Computed values

r2SCAN meta-GGA predicts that SnAu6Ag (No. 38) has an average net Bader charge per Ag atom of 0.25 e, an average net Bader charge per Au atom of -0.18 e and an average net Bader charge per Sn atom of 0.81 e.
r²SCAN+rVV10 gives URb2GeTe4 (No. 10) an average net Bader charge per Rb atom of 0.77 e, an average net Bader charge per U atom of 1.78 e, an average net Bader charge per Ge atom of 0.56 e and an average net Bader charge per Te atom of -0.97 e.
HSE06 hybrid DFT gives the Bi 4f7/2 core level of Bi2Si3O9 (P63/m) a binding energy below the valence band edge of 155.64 eV.
DFT (PBEsol) predicts that YLaNa2S4 (No. 10) has an E_f of -1.9 eV atom⁻¹.
MACE-MPA-0 (machine-learned potential) gives Hf5Pd (P4/mmm) an E_f of -0.2 eV atom⁻¹.
r²SCAN + spin-orbit coupling predicts that Ba3Te2Se (No. 164) has an intrinsic a-axis thermopower at 900 K of -423 uV/K and a Seebeck coefficient along c at zero doping and T = 900 K of -661 uV/K.
r²SCAN with HSE06 band edges predicts that F on Se's site in AgZn2GaSe4 (I-42m) has a ZPL energy for hole capture by the -1 charge state of 1.05 eV, a structural relaxation energy after a defect of charge -1 captures a hole of 0.40 eV, an average vibrational quantum for hole capture by a center of charge -1 of 18 meV, a HR factor S, lower limit (h⁺ capture, charge state -1) of 21.7, a classical barrier for nonradiative hole capture in charge state -1 of 0.27 eV and a vertical emission energy for radiative hole capture by the -1 state of 0.66 eV.
r2SCAN meta-GGA predicts that Ag7Mg (No. 225) (remark: metallic, and in good metals electrons carry most of the heat) has a Pugh's ductility index (B/G) of 3.55, a speed of sound (longitudinal) of 3.75 km/s, a v_t of 1.70 km/s, a mean sound velocity v_m of 1.92 km/s, a Debye temperature T_D of 220 K and a minimum lattice contribution to the thermal conductivity of 0.59 W/m-K.
r2SCAN meta-GGA predicts that nitrogen replacing oxygen (NO) in a sheet of H2P2ZrO6 (1 in every 18 substituted) (remark: doubtful) has an ionization potential (IP) of 6.3 eV.
r2SCAN meta-GGA gives a neutral La vacancy in CsLa2CuSe4 (Cmcm) (32-atom cell, from the pure elements) a defect formation energy of 7.9 eV.
r2SCAN meta-GGA predicts that Ba7In2P2 (Cmmm) has a Ba 5d projected DOS at the Fermi level (states/eV per Ba atom) of 0.49, an In 5s projected DOS at the Fermi level (states/eV per In atom) of 0.015, an In 5p projected DOS at the Fermi level (states/eV per In atom) of 0.61 and a P 3p projected DOS at the Fermi level (states/eV per P atom) of 0.089.
DFT (PBEsol) predicts that Zn2CoCa2 (No. 71) has a ρ of 4.380 g/cm3, a mean nearest-neighbour distance of 2.670 Å, a unit cell dimension a of 4.053 Å, a length of lattice vector b of 5.538 Å, a c of 9.117 Å and an average distance from the Co site to its 4 nearest neighbors of 2.407 Å.
r²SCAN+rVV10 predicts that tetragonal ScVO4 (110)/orthorhombic CaSc2O4 (001) has a separation work of 1.64 J m-2, a shortest interatomic distance across the interface of 1.79 Å and a potential step due to the interface dipole of 1.57 eV.
DFT (PBEsol) predicts that Co2Fe2Mn3 (No. 69) has an electronic DOS in a window of about ±0.2 eV centered on the Fermi energy of 1.599 states/eV per atom, a spin polarisation near the Fermi level of 9.24 % and a largest atomic spin magnetic moment of 2.248 Bohr magnetons.
r2SCAN meta-GGA predicts that AuLaBa (No. 107) has a zz component of the Ba electric-field-gradient tensor in its principal axis system of -4.67 ×10²¹ V/m², a quadrupole asymmetry parameter for barium of 0.00, a Ba quadrupolar coupling constant C_Q (absolute value) of 26.7 MHz, a highest pure quadrupole resonance frequency of barium of 13.3 MHz, a zz component of the La electric-field-gradient tensor in its principal axis system of 6.10 ×10²¹ V/m² and a quadrupole asymmetry parameter for lanthanum of 0.00.
B3LYP gives In2La2BaSe7 (No. 55) (r2SCAN+rVV10 optimized structure) a calculated energy gap of 1.9 eV.
r2SCAN meta-GGA predicts that Sn2Ag3La (No. 12) has an imaginary part of the interband dielectric function at 3 eV of 14 and an imaginary part of the interband dielectric function at 5 eV of 6.2.
DFT (PBEsol) predicts that FeZnYO6 (No. 149) has a largest atomic spin magnetic moment of 2.015 Bohr magnetons.
r2SCAN meta-GGA predicts that dolomite-type CaSnB2O6 (absolute temperature 300 K) has a κ_lat of 11 W/m-K, a κ_L (isotopically pure) of 12 W/m-K, a polycrystalline lattice thermal conductivity (100 nm grain size) of 6.8 W/m-K, a lattice component of thermal diffusivity of 4.7 mm²/s, a volumetric specific heat at constant volume of 2.37 MJ/(m³ K) and a heat-capacity-weighted relative anharmonic linewidth (% of phonon frequency) of 1.2.
r2SCAN meta-GGA predicts that La2H5 (No. 141) has a zz component of the La electric-field-gradient tensor in its principal axis system of 3.35 ×10²¹ V/m², a quadrupole asymmetry parameter for lanthanum of 0.49, a La quadrupolar coupling constant C_Q (absolute value) of 16.7 MHz and a highest pure quadrupole resonance frequency of lanthanum of 3.48 MHz.
r2SCAN meta-GGA gives MgGeP2 (No. 115) a Ge 4s orbital occupancy per atom of 1.3, an occupied Ge 4s band centre relative to the VBM of -9.80 eV, a Ge 4p orbital occupancy per atom of 2.4, a P 3p orbital occupancy per atom of 4.1 and an occupied P 3p band centre relative to the VBM of -2.54 eV.
r²SCAN+U+rVV10 shifted to the HSE06 gap predicts that RbGeVI6 (No. 149) has an ordinary refractive index at 589 nm of 2.36 and an index of refraction along c at a wavelength of 589 nm of 2.31.
r²SCAN+rVV10 predicts that cubic PbS (100)/hexagonal SrAgP (10-10) has a separation work of 0.65 J m-2 and a shortest interatomic distance across the interface of 2.50 Å.
r²SCAN+rVV10 shifted to the HSE06 gap gives BaAgCsBr4 (No. 11) a static index of refraction (electronic only) of 1.82, an electronic contribution to the dielectric constant of 3.31, a n at 589 nm of 1.86, a double refraction at long wavelengths of 0.049, a birefringence at 589 nm of 0.053 and a ν_d of 30.
r²SCAN+rVV10 gives C20H40Cl2CoN8O6 (No. 2) a zz component of the Co electric-field-gradient tensor in its principal axis system of 13.6 ×10²¹ V/m², a quadrupole asymmetry parameter for cobalt of 0.46, a Co quadrupolar coupling constant C_Q (absolute value) of 138 MHz, a highest pure quadrupole resonance frequency of cobalt of 28.9 MHz, a zz component of the Cl electric-field-gradient tensor in its principal axis system of 1.30 ×10²¹ V/m² and a quadrupole asymmetry parameter for chlorine of 0.64.
r2SCAN meta-GGA predicts that GaNaOS (No. 26) has an E_f of -1.6 eV atom⁻¹.
r2SCAN meta-GGA predicts that NiSr2P2 (No. 12) has a real dielectric function ε_1(633 nm) of 5.1 and an ε_2 at 633 nm of 9.3.
r2SCAN meta-GGA predicts that Tc4LuGe2 (No. 65) has a plasma energy ħω_p of 3.73 eV, a v_F,rms of 3.46 ×10⁵ m/s, a ρ_0λ product of 13.3 ×10⁻¹⁶ Ω m², an ω_p,min of 2.15 eV, a ħω_p (max) of 4.36 eV and a ρ × λ (best axis) of 9.75 ×10⁻¹⁶ Ω m².
r2SCAN meta-GGA gives PtRhFeW (No. 119) a compression modulus of 272 GPa.
OFR2 gives Au2NaCs3AsP (No. 6) a harmonic mean of the directional hole effective masses of 0.731 m₀.
r²SCAN with HSE06 band edges predicts that carbon replacing oxygen (CO) in Hf2ON2 (No. 1) (Wyckoff position 1a (0.22, 0.74, 0.21)) (remark: further charges may be stable) has an E(-2/+4) - E_VBM of 1.49 eV and an E_CBM - E(-2/+4) of 1.68 eV.
r²SCAN+rVV10 gives Sn6TiF16 (No. 15) a Pugh's ductility index (B/G) of 1.82, a speed of sound (longitudinal) of 2.95 km/s, a v_t of 1.66 km/s, a mean sound velocity v_m of 1.85 km/s, a Debye temperature T_D of 219 K and a minimum lattice contribution to the thermal conductivity of 0.55 W/m-K.